DFT results

r2SCAN predicts that Zn3Be3Se4S2 (Cm, #8) has a unit cell volume of 450.0 Å³ and a number of atoms in the cell of 24.
PBEsol gives Hg4S2SeTe (Cm, #8) a unit-cell volume of 453.2 Å³ and a number of formula units Z of 2.
HSE06 gives Sr3SbBO3 (P6_3/mmc, #194) a cell volume V of 338.2 Å³ and a number of formula units Z of 2.
vdW-DF2 gives Ba4SrTe5 (I4/mmm, #139) a unit cell volume of 911.7 Å³ and a number of formula units Z of 2.
PET-MAD-S 1.6+D3(BJ) (machine-learned potential) gives Mg2Al2S2Se3 (P-3m1, #164) a volume of the conventional unit cell of 195.4 Å³, a number of formula units Z of 1 and a volume per atom of 21.71 Å³.
PBEsol gives TiV3O8 (Pmmm, #47) a cell volume (Z = 1) of 118.1 Å³ and a volume per atom of 9.844 Å³.
r2SCAN predicts that SrNi4As2 (P42/mnm) has a cell volume of 206.2 Å³ and a number of formula units Z of 2.
r2SCAN+U predicts that NiCr2O7 (P2_1, #4) has a unit-cell volume of 299.0 Å³ and a number of formula units Z of 2.
TM gives Ba3Zn3SbAs2H3 (R3, #146) (remark: doubtful: the cell isn't fully relaxed) a volume of the unit cell (hexagonal axes, Z = 3) of 749.1 Å³.
r2SCAN+rVV10 predicts that CsSnTeF (P4mm, #99) has a cell volume V of 143.4 Å³ and a number of atoms in the cell of 4.
r2SCAN predicts that ordered Ga0.5Al1.5O3 (R-3, #148) has a unit cell volume (hexagonal axes) of 277.7 Å³, a number of atoms in the cell of 30 and a volume per atom of 9.257 Å³.
PET-OMAD-S (machine-learned potential) gives Pb3SnS4 (P4/mmm, #123) a unit-cell volume (Z = 1) of 201.7 Å³.
PBE+D3 predicts that Zr5Sn3 (P6_3/mcm, #193) has a volume of the unit cell of 353.8 Å³, a number of formula units Z of 2 and a volume per atom of 22.11 Å³.
HSE06 gives Bi3(TeO6)(BO3) (P6_3, #173) a cell volume (Z = 2) of 398.2 Å³.
r2SCAN+rVV10 predicts that CsHf2Zr2N5 (P-3m1) has a unit cell volume (10 atoms) of 139.5 Å³.
r2SCAN gives GdCoIr4 (P6_3/mmc, #194) a volume of the conventional unit cell (12 atoms) of 201.4 Å³ and a volume per atom of 16.78 Å³.